{"formula": "CuPt-ordered GaAlAs2", "sg": "R3m", "xc": "r2SCAN", "electron Frohlich coupling": 0.098, "electron polaron binding [meV]": 4.0, "electron polaron mass [m_e]": 0.094, "hole Frohlich coupling": 0.224, "hole polaron binding [meV]": 9.1, "hole polaron mass [m_e]": 0.45}
{"formula": "ClNSi2Sr6", "sg": "Fm-3m", "xc": "r2SCAN+rVV10", "electron density of states mass [m_e]": 0.34, "effective density of conduction states at 300 K [per cm³]": 4.9e+18, "distance to the next conduction band [eV]": 0.00, "hole mass [m_e]": 0.11, "hole density of states mass [m_e]": 0.32, "effective density of valence states at 300 K [per cm³]": 4.5e+18}
{"formula": "tritantalum pentanitride", "sg": "Cmcm", "case": "+1% (100) biaxial strain, out-of-plane dimension fixed", "xc": "r2SCAN", "remark": "doubtful", "hole mass (harmonic mean over directions) [m_e]": 0.554}
{"formula": "FeMnNa2O4", "sg": "P2/m", "xc": "HSE06", "computed least direct gap [eV]": 1.81}
{"formula": "Mg6S5Se", "sg": "C2/m", "case": "substitutional F impurity at the S site, Wyckoff position 4h (0, 0.17, 0.5)", "xc": "r2SCAN with HSE06 band edges", "remark": "further charges may be stable", "transition level above valence band (+1/-1) [eV]": 3.51, "transition level below conduction band (+1/-1) [eV]": 0.03}
{"formula": "Ca6IrTe2", "sg": "P-62m", "xc": "r2SCAN+rVV10", "states at the Fermi level [per eV per atom]": 0.27}
{"formula": "Po5Tl2", "sg": "C2/m", "xc": "r2SCAN+rVV10", "resistivity times mean free path along worst axis [×10⁻¹⁶ Ω m²]": 48.2}
{"formula": "Ge6Ni6V", "sg": "P6/mmm", "xc": "PBEsol", "energy of formation [eV/atom]": -0.32}
{"formula": "BBaRu", "sg": "P4/nmm", "xc": "r2SCAN+rVV10", "computed layer band gap [eV]": 0.00}
{"formula": "CoIr2Ni", "sg": "I-4m2", "xc": "PBEsol+SOC", "computed band gap [eV]": 0.00}
{"formula": "Si3O4N2H2", "sg": "C2/c", "xc": "HSE06", "computed least direct gap [eV]": 6.55}
{"formula": "TaMo3Se8", "sg": "Imm2", "xc": "GFN1-xTB (tight binding)", "remark": "doubtful: it relaxed to a cell whose proportions differ from the given one's by over 8%", "density of states within about 0.4 eV of the Fermi level [states/eV per atom]": 0.400}